DFT results

Calculations on C₁₃H₁₅NO₄S [P2₁] with r2SCAN+rVV10 yield a formation energy relative to the convex hull of 208 meV/atom, a cohesive energy of the solid of 4.80 eV per atom and a density ρ of 1.48 g/cc.
With r²SCAN, we obtain for Al₄GaBP₆ [Cm] a lattice parameter a of 19.61 Å, a length of lattice vector b of 3.742 Å, a lattice constant c of 6.193 Å, a density ρ of 2.735 g/cc, a ⟨dNN⟩ of 2.239 Å and a lattice angle β of the conventional cell of 90.10 deg.
Calculations on a neutral tin vacancy defect (site 2 of 2) in Sn₃GaIn₁₂ [P4/mmm] (supercell size: 32 atoms) with r²SCAN yield a mean radial shift ⟨Δr⟩ of the defect's first neighbours (negative if inward) of -0.123 Å and a largest host-atom relaxation distance of 0.414 Å.
With r2SCAN with HSE06 band edges, we obtain for the Al₂O₃–crystalline MoWN₂ interface (remark: a learned potential made the glass; doubtful) a Schottky barrier Φp of 3.796 eV.
With r2SCAN+rVV10, we obtain for Tl2Ge3Br8 [C2/m] a formation energy of -0.7 eV per atom.
Calculations on CdAs [Pbca] with r²SCAN (remark: without LO-TO splitting) yield a top zone-centre optical mode of 242 cm-1.
Calculations on FeTiO4 [I-4m2] with r2SCAN+U yield a net magnetization of 0.69 T and an electron spin polarisation at εF of 100 %.
Calculations on TlBeCrS3 [Cmcm] with r²SCAN yield an electron band mass of 1.10 m₀.
Calculations on ZnBa₂F₆ [I4/mmm] with r²SCAN yield a frequency of the most intense IR-active phonon of 168 cm-1, an absolute infrared intensity of the most intense band of 772 km/mol, a total integrated IR intensity of 2045 km/mol and a highest LO frequency of the IR-active modes of 502 cm-1.
With r2SCAN+rVV10, we obtain for Sr2BiSbS5 [Cmc21] an average partial charge on strontium by Bader partitioning of 1.56 e, an average partial charge on bismuth by Bader partitioning of 1.33 e, an average partial charge on antimony by Bader partitioning of 1.18 e and an average partial charge on sulfur by Bader partitioning of -1.13 e.
With r²SCAN, we obtain for AlGa₂Ag [R3m] an interband contribution to ε2 at 0.5 eV of 117, an interband contribution to ε2 at 0.75 eV of 92, an interband contribution to ε2 at 1 eV of 78, an interband contribution to ε2 at 1.25 eV of 62, an interband contribution to ε2 at 1.5 eV of 50 and an interband contribution to ε2 at 2 eV of 25.
Calculations on gallium replacing aluminum (next to 8 Al and 4 Mo) in Al₁₂Mo₂TiTa [Fmmm] (1 out of 24) with r²SCAN yield a substitutional energy of 0.3 eV.
Calculations on NbNaKOF₅ [P4/nmm] with HSE06 yield a calculated band gap of 6.5 eV.
With PET-OMat-S (machine-learned potential), we obtain for B₄P₃Sb [P3m1] (under uniaxial strain of +1% in the [11̄00] direction, other dimensions fixed) a strain energy of 1.180 meV/atom and a σ (uniaxial, tension positive) of 2.859 GPa.
With revPBE+D3, we obtain for RbTiO₅As [Pna2₁] a static k value of 24.
With r²SCAN, we obtain for Ni2MnTe3 [P21/m] (remark: the magnetic order is undecided) a largest atomic magnetic moment of 3.85 Bohr magnetons, a net magnetization of 0.00 T, an absolute value of the spin polarization at EF of 0.00 % and an E(lowest non-FM order) − E(FM) of -3 meV per magnetic atom.
With r2SCAN with HSE06 band edges, we obtain for lithium in an interstitial position in chalcopyrite-type CuPN₂ (μi fixed by the host's decomposition phases) a defect formation energy at the valence band maximum (q = +1) of 2.30 eV and a defect formation energy at the valence band maximum (q = 0) of 5.54 eV.
With r²SCAN, we obtain for Ca₇Sr₂ [P3̄1m] a bulk modulus of 16 GPa.
With PBEsol, we obtain for Al₄ScYN₆ [Pm] (under uniaxial strain of +2.4% in the [001] direction, other dimensions fixed) a directionally averaged hole effective mass (harmonic mean) of 0.455 m₀, a strain energy of 8.303 meV/atom and a σ (uniaxial, tension positive) of 11.06 GPa.
Calculations on C11H12N2O2 [P-1] with r2SCAN+rVV10 yield a N 2p electron count per atom (filled states) of 2.8 and an occupied N 2p band center relative to the valence band maximum of -5.73 eV.
With HSE06, we obtain for TiUF₆ [Immm] a max abs(m) in U atomic spheres of 2.47 Bohr magnetons and a max abs(m) in Ti atomic spheres of 0.74 Bohr magnetons.
With HSE06, we obtain for HgGaAlSeTe3 [P1] a lowest zone-center optical phonon frequency (negative if imaginary) of 40.58 cm-1.
With r²SCAN, we obtain for CrSrBa₂N₄ [Pmmn] (remark: elastically unstable) a C11 of 114 GPa, a C12 of 54.6 GPa, a C13 of 21.9 GPa, a C22 of 144 GPa, a C23 of 69.8 GPa and a C33 of 117 GPa.
With r2SCAN with the gap of HSE06, with independent particles, we obtain for Hf₃Sr₂O₈ [C2/m] an extinction coefficient κ of the film at a wavelength of 365 nm of 0.00 and a refractive index n of the film at 365 nm of 1.94.
With r²SCAN, we obtain for CuF3 [R-3c] an atomic volume of 11 A^3/atom.
Calculations on Zn on P's site in Mg2ZnP2 [P3m1] (site 1a at 0 0 0.61, in the growth that favours it most) with r2SCAN with HSE06 band edges (remark: further charges may be stable) yield a defect formation energy at the valence band maximum (q = +3) of 0.46 eV, a defect formation energy at the valence band maximum (q = +2) of 1.02 eV, a defect formation energy at the valence band maximum (q = +1) of 1.45 eV, a defect formation energy at the valence band maximum (q = 0) of 2.25 eV, a defect formation energy at the valence band maximum (q = -1) of 3.22 eV and a defect formation energy at the valence band maximum (q = -2) of 4.55 eV.
Calculations on C₇H₄CdN₄O₃ [P2₁/c] with r2SCAN+rVV10 yield an atomic volume of 10 A^3/atom.
With r2SCAN+U, we obtain for SnCoO₃ [R3c] a spacing between the uppermost valence band and the next one of like spin of 0.00 eV.
With r2SCAN+rVV10, we obtain for La4BiAsSe2 [P2/m] a density of states at the Fermi energy of 0.42 per eV per atom.
With r2SCAN+rVV10 with HSE06 band edges, we obtain for the monoclinic Nb₂O₅(100)/tetragonal SnO₂(100) interface, fit 3 a valence band step from the substrate to the film of 0.255 eV and a conduction band step from the substrate to the film of 1.51 eV.
With r²SCAN, we obtain for ZnCaF₄ [Cmc2₁] a linear pressure coefficient of Eg of 4.3 meV/GPa, a calculated band gap volume deformation potential of -0.31 eV, a calculated hydrostatic deformation potential of the lowest direct gap (dE/d ln V) of -2.51 eV and a bulk modulus under hydrostatic loading of 72.2 GPa.
Calculations on PtFe₃ [P4/mbm] with r²SCAN yield a largest atomic magnetic moment of 3.11 Bohr magnetons, a net magnetization of 2.07 T, an absolute value of the spin polarization at EF of 59 % and an E(lowest non-FM order) − E(FM) of 130 meV per magnetic atom. In experiments on PtFe3 (Cu3Au (L1_2) type, ordered, Pm-3m), the saturation moment per atom is 2.2 μB (extrapolated to 0 K, magnetization). In experiments on PtFe3 (ordered fcc, Pm-3m), the ordered moment is 2.7 μB (for Fe).